Computed values

Task: estimate the r2SCAN+rVV10 result for PdGe2Te4 in R-3m.
Answer: quadrupole coupling size (Ge) 11.7 MHz and highest NQR line (Ge) 1.96 MHz

Q: What does r2SCAN give for Sc3ZnN in Cmmm?
A: The quadrupole coupling size (N) is 0.128 MHz and the highest NQR line (N) is 0.110 MHz.

Q: What does r2SCAN+U give for BiCoO(AsO4) in P-1?
A: The quadrupole coupling size (Co) is 85.1 MHz, the highest NQR line (Co) is 16.8 MHz, the field gradient Vzz (As) is -3.10 ×10²¹ V/m², the field gradient's asymmetry (As) is 0.54, the quadrupole coupling size (As) is 23.3 MHz and the highest NQR line (As) is 12.2 MHz.

Task: estimate the r2SCAN result for Cu2ZnAlS4 in I-42m.
Answer: quadrupole coupling size (Zn) 2.02 MHz, highest NQR line (Zn) 0.606 MHz, field gradient Vzz (Al) -0.18 ×10²¹ V/m², field gradient's asymmetry (Al) 0.00, quadrupole coupling size (Al) 0.650 MHz and highest NQR line (Al) 0.195 MHz

Task: estimate the r2SCAN+U result for MgMnO2 in R-3m.
Answer: quadrupole coupling size (Mn) 9.91 MHz, highest NQR line (Mn) 2.96 MHz, field gradient Vzz (O) 0.34 ×10²¹ V/m², field gradient's asymmetry (O) 0.27, quadrupole coupling size (O) 0.209 MHz and highest NQR line (O) 0.062 MHz

Task: estimate the r2SCAN result for CaLaIrO6 in P-31c.
Answer: quadrupole coupling size (La) 2.05 MHz, highest NQR line (La) 0.438 MHz, field gradient Vzz (O) 6.24 ×10²¹ V/m², field gradient's asymmetry (O) 0.30, quadrupole coupling size (O) 3.86 MHz and highest NQR line (O) 1.14 MHz

Q: What does r2SCAN+rVV10 give for NaScCl4 in Pbcn?
A: The quadrupole coupling size (Sc) is 5.01 MHz and the highest NQR line (Sc) is 1.07 MHz.

Task: estimate the r2SCAN result for CaLaNi2Pt6B2 in Cmmm.
Answer: quadrupole coupling size (La) 45.7 MHz, highest NQR line (La) 9.78 MHz, field gradient Vzz (Ni) -1.13 ×10²¹ V/m², quadrupole coupling size (Ni) 4.43 MHz and highest NQR line (Ni) 2.30 MHz

Q: What does r2SCAN give for SrMnAl11 in C2/m?
A: The quadrupole coupling size (Mn) is 12.0 MHz and the highest NQR line (Mn) is 3.59 MHz.

Task: estimate the r2SCAN+rVV10 result for Ba2Ni2Ir in R-3m.
Answer: quadrupole coupling size (Ni) 6.52 MHz and highest NQR line (Ni) 3.26 MHz

Q: What does r2SCAN give for Ta2CoAs in Amm2?
A: The quadrupole coupling size (As) is 33.4 MHz and the highest NQR line (As) is 17.9 MHz.

Q: What does r2SCAN give for Ti2Bi in I4/mmm?
A: The quadrupole coupling size (Bi) is 13.6 MHz and the highest NQR line (Bi) is 2.26 MHz.

Q: What does r2SCAN give for Cr2RuN in R3m?
A: The quadrupole coupling size (N) is 0.333 MHz and the highest NQR line (N) is 0.260 MHz.

Q: What does r2SCAN+U give for NiHfTeO6 in P-31c?
A: The quadrupole coupling size (Hf) is 2062 MHz, the highest NQR line (Hf) is 442 MHz, the field gradient Vzz (Te) is 2.49 ×10²¹ V/m², the field gradient's asymmetry (Te) is 0.00, the field gradient Vzz (O) is 11.0 ×10²¹ V/m² and the field gradient's asymmetry (O) is 0.54.

Q: What does r2SCAN give for Co2SbAs in Pmmn?
A: The quadrupole coupling size (Sb) is 165 MHz, the highest NQR line (Sb) is 48.7 MHz, the field gradient Vzz (As) is -3.76 ×10²¹ V/m², the field gradient's asymmetry (As) is 0.86, the quadrupole coupling size (As) is 28.3 MHz and the highest NQR line (As) is 15.8 MHz.

Task: estimate the r2SCAN result for SrNbO3 in Pnma.
Answer: quadrupole coupling size (Nb) 4.34 MHz and highest NQR line (Nb) 0.717 MHz

Q: What does r2SCAN give for Ca2AlGeAs in P21/m?
A: The quadrupole coupling size (Ge) is 14.1 MHz, the highest NQR line (Ge) is 2.29 MHz, the field gradient Vzz (As) is 12.2 ×10²¹ V/m², the field gradient's asymmetry (As) is 0.73, the quadrupole coupling size (As) is 91.8 MHz and the highest NQR line (As) is 49.8 MHz.

Q: What does r2SCAN+rVV10 give for TlAgB2Br8 in R-3?
A: The quadrupole coupling size (B) is 0.153 MHz and the highest NQR line (B) is 0.076 MHz.

Q: What does r2SCAN give for Hf3Ti2Pt3 in P63/mcm?
A: The quadrupole coupling size (Ti) is 16.3 MHz and the highest NQR line (Ti) is 3.49 MHz.

Q: What does r2SCAN+U give for ErCu(TeO3)2Br in P21/c?
A: The quadrupole coupling size (Br) is 38.6 MHz and the highest NQR line (Br) is 20.8 MHz.

Task: estimate the r2SCAN result for Sc6MoBi2 in P-62m.
Answer: quadrupole coupling size (Bi) 3.57 MHz and highest NQR line (Bi) 0.596 MHz

Q: What does r2SCAN give for Na2MgRh2O6 in C2/m?
A: The quadrupole coupling size (Mg) is 2.94 MHz, the highest NQR line (Mg) is 0.834 MHz, the field gradient Vzz (Rh) is 5.18 ×10²¹ V/m² and the field gradient's asymmetry (Rh) is 0.62.

Q: What does r2SCAN give for TaNb2Sn in P4/mmm?
A: The quadrupole coupling size (Nb) is 49.1 MHz, the highest NQR line (Nb) is 8.18 MHz, the field gradient Vzz (Sn) is -2.80 ×10²¹ V/m² and the field gradient's asymmetry (Sn) is 0.00.

Q: What does r2SCAN give for La2MnC4 in Ibam?
A: The quadrupole coupling size (Mn) is 35.8 MHz and the highest NQR line (Mn) is 10.5 MHz.

Task: estimate the r2SCAN result for Ti2NbGa4 in I4/mmm.
Answer: quadrupole coupling size (Nb) 61.7 MHz, highest NQR line (Nb) 10.3 MHz, field gradient Vzz (Ga) -6.96 ×10²¹ V/m², field gradient's asymmetry (Ga) 0.63, quadrupole coupling size (Ga) 28.8 MHz and highest NQR line (Ga) 15.3 MHz

Task: estimate the r2SCAN result for KRuIrO6 in P312.
Answer: quadrupole coupling size (Ru) 75.7 MHz, highest NQR line (Ru) 22.7 MHz, field gradient Vzz (O) 4.74 ×10²¹ V/m², field gradient's asymmetry (O) 0.69, quadrupole coupling size (O) 2.93 MHz and highest NQR line (O) 0.817 MHz

Q: What does r2SCAN+rVV10 give for C20H14ClN in P-1?
A: The quadrupole coupling size (Cl) is 67.3 MHz and the highest NQR line (Cl) is 33.7 MHz.

Task: estimate the r2SCAN result for VRuP in Pnma.
Answer: quadrupole coupling size (Ru) 23.6 MHz, highest NQR line (Ru) 6.92 MHz, field gradient Vzz (P) -1.97 ×10²¹ V/m² and field gradient's asymmetry (P) 0.89

Task: estimate the r2SCAN+rVV10 result for KI2Br6 in C2/c.
Answer: quadrupole coupling size (I) 2042 MHz and highest NQR line (I) 542 MHz

Q: What does r2SCAN give for Y3Ag3SbS8 in R-3m?
A: The quadrupole coupling size (Sb) is 39.2 MHz and the highest NQR line (Sb) is 11.8 MHz.

Q: What does r2SCAN+rVV10 give for BaGa2Te4 in Cccm?
A: The quadrupole coupling size (Ga) is 3.00 MHz and the highest NQR line (Ga) is 1.53 MHz.

Q: What does r2SCAN+rVV10 give for C10H12N2O10S2Zn in P21/c?
A: The quadrupole coupling size (Zn) is 9.87 MHz, the highest NQR line (Zn) is 2.91 MHz, the field gradient Vzz (S) is 0.80 ×10²¹ V/m², the field gradient's asymmetry (S) is 0.52, the quadrupole coupling size (S) is 1.34 MHz and the highest NQR line (S) is 0.701 MHz.